Calculated properties

Calculations on BaAgSb2 [I4/mmm] with r2SCAN yield a cell volume V of 498.1 Å³ and a number of formula units Z of 4.
Calculations on Au8Mg6La3Ca3LiTe6 [P4/nmm] with r2SCAN yield a cell volume V (Z = 2) of 1329 Å³.
Calculations on B1 chromium(III) nitride with LDA (remark: doubtful) yield a cell volume V of 64.30 Å³ and a number of formula units Z of 4.
With MACE-MPA-0+D3(BJ) (machine-learned potential), we obtain for actinium oxybromide [P4/nmm] a cell volume V of 131.3 Å³ and a number of formula units Z of 2.
With r2SCAN+rVV10, we obtain for HgCu2PbTe4 [I-42m] a cell volume V of 489.1 Å³, a number of formula units Z of 2 and a volume per atom of 30.57 Å³.
Calculations on SnZrS4 [P-4m2] with HSE06 yield a cell volume V (24 atoms) of 568.3 Å³.
Calculations on NbTaCo3Ir [R3m] with HSE06 (remark: doubtful) yield a cell volume V (hexagonal axes) of 253.9 Å³, a number of formula units Z of 3 and a volume per atom of 14.11 Å³.
Calculations on Hf4SnS9Se [P3m1] with HSE06+D3 yield a cell volume V (15 atoms) of 347.3 Å³.
Calculations on Fe2YB2 [I4/mmm] with PBEsol yield a cell volume V (10 atoms) of 118.5 Å³.
With MACE-MPA-0 (machine-learned potential), we obtain for NiPt5 [Pm] a cell volume V of 90.88 Å³ and a number of atoms in the cell of 6.
Calculations on roquesite (copper indium disulfide) with PBEsol yield a cell volume V of 332.4 Å³ and a number of formula units Z of 4.
Calculations on HfSe [P6_3/mmc] with HSE06 yield a cell volume V of 76.23 Å³ and a number of formula units Z of 2.
Calculations on NaGaSe2 [Pna21] with PBE yield a cell volume V (16 atoms) of 449.9 Å³ and a volume per atom of 28.12 Å³.
Calculations on Zn4Cu4Hf [I4/mmm] with PBEsol yield a cell volume V of 244.0 Å³ and a number of atoms in the cell of 18.
Calculations on Ga2Cr15Ca2 [R-3m] with PBE yield a cell volume V (hexagonal axes, 57 atoms) of 787.2 Å³.
With r2SCAN+rVV10, we obtain for VSr2O4F [P-1] a cell volume V (Z = 2) of 241.4 Å³.
With PBE+D3(BJ), we obtain for GaInSSe [P-6m2] a cell volume V of 202.5 Å³, a number of formula units Z of 2 and a volume per atom of 25.32 Å³.
Calculations on Lu3Se4 [R-3m] with r2SCAN+rVV10 yield a cell volume V (hexagonal axes) of 526.9 Å³ and a number of formula units Z of 3.
With PBEsol, we obtain for NbRb3Se3Te [R3m] a cell volume V (hexagonal axes) of 864.9 Å³, a number of formula units Z of 3 and a volume per atom of 36.04 Å³.
With HSE06, we obtain for Pd2Cr [Fmmm] a cell volume V (12 atoms) of 179.6 Å³.
With r2SCAN+rVV10, we obtain for RuNaCsBr6 [C2] a cell volume V (18 atoms) of 662.2 Å³.
With r2SCAN+rVV10, we obtain for CsSb2S4 [P-1] a cell volume V (Z = 2) of 394.0 Å³.
With r2SCAN, we obtain for Fe4CrV3Ta4 [P2/m] a cell volume V of 161.6 Å³, a number of atoms in the cell of 12 and a volume per atom of 13.47 Å³.
Calculations on HfVO4 [P4/nmm] with PBEsol yield a cell volume V (Z = 2) of 115.7 Å³ and a volume per atom of 9.639 Å³.